We ran r²SCAN+rVV10 on Y2Ga7 (P-3m1) and found that its work of adhesion to Cu(111) (r2SCAN+rVV10) is 2.20 J/m², its interfacial energy γ with the copper (111) surface calculated using r2SCAN+rVV10 is 0.66 J/m² and its r2SCAN+rVV10 wetting ratio with Cu(111) is 0.592.

When LiTa6C6F2 (P-4m2) (partner: Cu(111)) is calculated with r²SCAN+rVV10, the work of adhesion to Cu(111) (r2SCAN+rVV10) is 0.45 J/m², the r2SCAN+rVV10 wetting ratio with Cu(111) is 0.12 and the interfacial energy γ with the copper (111) surface calculated using r2SCAN+rVV10 is 2.16 J/m².